First-principles data

| Compound | Symmetry | System | Functional | Remark | Result |
|---|---|---|---|---|---|
| MgCdS2 | I-42d | - | GAM | - | formation enthalpy -0.81 eV/atom |
| FeIr3 | Pm-3m | - | DFT (r2SCAN) | - | bulk modulus 307 GPa |
| Ca3RhP2 | #62 | - | DFT (r2SCAN) | - | Ca 3d contribution to N(E_F) in states per eV per Ca atom 0.13; Rh 4d contribution to N(E_F) in states per eV per Rh atom 0.66; P 3p contribution to N(E_F) in states per eV per P atom 0.27 |
| non-crystalline aluminum silicon barium oxynitride (Si/(Al+Si+Ba) = 0.35, Ba/(Al+Si+Ba) = 0.07, N/(N+O) = 0.4) | - | - | r2SCAN+rVV10 | a learned potential made the glass | electronic dielectric constant 3.28; static relative permittivity 9.05 |
| PdGeO4 | #12 | native palladium interstitial (Pd_{i}) | hybrid DFT (HSE06) | - | transition level ε(2+/+) measured from the VBM 2.48 eV; transition level ε(2+/+) measured down from the CBM 0.63 eV |
| Ba5B4O10F2 | C2/c | - | DFT (r2SCAN) | - | single-axis rms displacement u_rms (Ba, 298 K) 0.101 Å; single-axis rms displacement u_rms (B, 298 K) 0.094 Å; single-axis rms displacement u_rms (O, 298 K) 0.124 Å; single-axis rms displacement u_rms (F, 298 K) 0.128 Å |
| Na2PdSe2 | #36 | at 300 kelvin | DFT (r2SCAN) | - | upper cut-off frequency enclosing 50% of the integrated spectral thermal conductivity κ(ω) 50 cm-1; upper cut-off frequency enclosing 90% of the integrated spectral thermal conductivity κ(ω) 106 cm-1 |
| non-crystalline Ge0.18Sb0.09Se0.73 | - | - | a learned potential | - | density (d) 4.260 g/cc; atomic number density 31.411 atoms/nm³ |
| non-crystalline Ge0.22Sb0.22Te0.22Se0.34 | - | - | r2SCAN+rVV10 | a learned potential made the glass; its conductivities tend to be high | minimum thermal conductivity at 300 K (Cahill-Pohl model) 0.26 W/m-K; Cahill-Pohl minimum thermal conductivity at high temperature 0.27 W/m-K; longitudinal sound velocity v_l 2.30 km s⁻¹; v_T 1.23 km s⁻¹ |
| BeZnSeTe | #156 | - | PET-OMat-S (machine-learned potential) | - | lowest zone-center optical phonon frequency (negative if imaginary) 58.11 cm-1; directionally averaged lattice thermal conductivity κ_L at 300 K 16.83 W/m-K; κ_L (⊥ c, 300 K) 18.34 W/m-K; c-axis lattice thermal conductivity at 300 K 13.83 W/m-K; direction-averaged lattice contribution to the thermal conductivity at 300 K with every element isotopically pure 18.13 W/m-K |
| C4H5DyN2O7S | #14 | - | r2SCAN+rVV10 | - | 44 component of the elastic stiffness tensor in Voigt notation 14.3 GPa; 55 component of the elastic stiffness tensor in Voigt notation 23.9 GPa; 66 component of the elastic stiffness tensor in Voigt notation 7.9 GPa; 15 component of the elastic stiffness tensor in Voigt notation 9.4 GPa; 25 component of the elastic stiffness tensor in Voigt notation 1.8 GPa; 35 component of the elastic stiffness tensor in Voigt notation 2.9 GPa |
| Y6As3PSe2 | #12 | - | DFT (r2SCAN) | - | 46 component of the elastic stiffness tensor in Voigt notation -9.5 GPa |
| HfZrO4 | Pc | Ga on Hf's site next to Ti on Hf's site, an ordered alloy | PBE0 | some electrons of Ga_Hf–Ti_Hf(-4) may be the host's own; the host may rearrange around Ga_Hf–Ti_Hf(-4) | transition level ε(3-/4-) measured from the VBM 5.93 eV |
| Hg(SeH)Br | Cm | - | r2SCAN with spin–orbit coupling | - | energy separation of the spin-split valence bands 0.00 meV; valence-band spin-splitting coefficient α 0.20 eV Å; magnitude of the conduction-band spin splitting 0.00 meV; conduction-band spin-splitting coefficient α 0.28 eV Å |
| CuMgSi2O6 | P21/c | (120) surface | DFT (r2SCAN) | - | surface energy 1.12 J/m² |
| Tl2CdUBr8 | #10 | - | r2SCAN+U shifted to the HSE06 gap | - | static refractive index n(0) 1.92; optical dielectric constant 3.68; real part of the complex refractive index at 589 nm 1.98; Δn (long-wavelength limit) 0.113; birefringence value (Δn) at λ = 589 nm 0.136; reciprocal dispersive power 17 |
| Na2CdSnS4 | #82 | - | r2SCAN+rVV10 | - | Fröhlich α_e 1.21; large electron polaron binding energy 40.16 meV; effective mass of the large electron polaron 0.398 m_e; Fröhlich coupling constant for holes 1.92; large hole polaron binding energy 65.2 meV; effective mass of the large hole polaron 1.193 m_e |
| BeIn2Te4 | #82 | - | a fit to the RPA's screening (on r2SCAN's bands) | - | inverse screening length μ 1.15 Å⁻¹ |
| Sc2PdCuIn4 | #38 | - | DFT (r2SCAN) | - | plasma frequency ω_p 3.39 eV; square root of the mean-square Fermi velocity 5.04 ×10⁵ m/s; interconnect figure of merit ρλ 23.1 ×10⁻¹⁶ Ω m²; minimum plasma energy ħω_p 3.23 eV; maximum Drude plasma frequency 3.58 eV; ρ_0λ along the best axis 19.8 ×10⁻¹⁶ Ω m² |
| ZnGaPS | #160 | temperature: 300 | Boltzmann equation in r2SCAN+rVV10 | - | average lattice thermal conductivity at 300 K from the Boltzmann transport equation with r2SCAN 34.33 W/m-K; lowest principal lattice thermal conductivity at 300 K from the phonon Boltzmann equation with r2SCAN force constants 33.46 W/m-K; ratio of κ_L in the most conductive direction to that in the least conductive at 300 K (Boltzmann transport, r²SCAN) 1.08; mean phonon Γ/ω at 300 K (r2SCAN BTE) 1.15 %; relative coherence contribution to the lattice thermal conductivity at 300 K (BTE, r2SCAN) 0.30 % |
| Li2Ca6Sc4O11 | #164 | - | DFT (r2SCAN) | - | shear modulus G 68 GPa; elastic modulus (E) 169 GPa |
| Rb7Th2Se9 | P2/m | - | the Bethe-Salpeter equation (on r2SCAN's bands) | - | Bethe-Salpeter binding energy E_b of the first singlet exciton 1.129 eV; offset above S_1 of the lowest singlet exciton that is not optically dark 0.000 meV; singlet–triplet exchange splitting of the lowest exciton 490.1 meV |
| rhombohedral InSe(0001) with a hexagonal CrSb(0001) overlayer | - | - | r2SCAN+rVV10 | this method failed a lab check: work of separation | work per unit area to separate the interface into two free surfaces 1.66 J/m² |
| Np4Ru7Sb6 | #229 | - | DFT (r2SCAN) | - | minimal coincident interface area with diamond(001) within 2% mismatch 95 Å² |